Computed values

Cu3Sn4 [R-3m, No. 166] by r2SCAN => bulk modulus 81 GPa
LiNO3 [R-3c] by r2SCAN => bulk modulus 46 GPa; vs experimental value: bulk modulus = 40 GPa
Ti3Mo3AgCu [R3, No. 146] by PBEsol => bulk modulus 183 GPa
K5AuO2I2 [Pbam] by r2SCAN+rVV10 => bulk modulus 27 GPa